Computed values

According to r2SCAN+rVV10, Hg3Te2I2 [I2_13] has a unit cell volume of 997.4 Å³ and a number of formula units Z of 4.

According to MS1, WTaAl2 [Cmmm] has a unit cell volume (Z = 2) of 126.2 Å³.

At the r2SCAN level, Ir2ZnS4 [Pnma] shows a unit cell volume of 482.2 Å³ and a number of atoms in the cell of 28.

According to SevenNet-0 (machine-learned potential), ordered Zn0.5Cd0.5O [P4/mmm] has a unit cell volume of 48.43 Å³, a number of atoms in the cell of 4 and a volume per atom of 12.11 Å³.

According to PBEsol, ZnMg4CdO6 [P1] has a unit cell volume of 150.1 Å³ and a number of formula units Z of 1.

At the PET-OMat-S (machine-learned potential) level, Al4Ni2PtIr [R-3m] shows a unit cell volume (hexagonal axes) of 318.8 Å³ and a number of atoms in the cell of 24.

According to r2SCAN, ZrTa5C2 [P21/m] has a unit cell volume of 1239 Å³ and a number of atoms in the cell of 80.

At the r2SCAN level, GaNi7As2 [I4/mmm] shows a unit cell volume of 246.4 Å³ and a number of atoms in the cell of 20.

At the r2SCAN+rVV10 level, Cu2Te3 [Immm] shows a unit cell volume of 261.1 Å³ and a number of formula units Z of 2.

At the r2SCAN level, MgGeN2 [I-42d] shows a unit cell volume (16 atoms) of 187.5 Å³ and a volume per atom of 11.72 Å³.

According to revPBE0, ordered Cd0.25Hg0.75Te [Amm2] has a unit cell volume (16 atoms) of 573.7 Å³.

At the PBE level, SnFeBa2O6 [Cmmm] shows a unit cell volume of 554.4 Å³ and a number of atoms in the cell of 40.

At the r2SCAN+rVV10 level, Sr2AcUS6 [P21/c] shows a unit cell volume (20 atoms) of 554.4 Å³.

According to r2SCAN, Al2Zn2Ca [I4/mmm] has a unit cell volume (Z = 2) of 189.9 Å³ and a volume per atom of 18.99 Å³.

According to GAM, CaN2 [I4/mmm] has a unit cell volume (Z = 2) of 80.29 Å³.

According to PBEsol+D3(BJ), Cu2O [Fm-3m] has a unit cell volume (Z = 4) of 127.0 Å³ and a volume per atom of 10.59 Å³.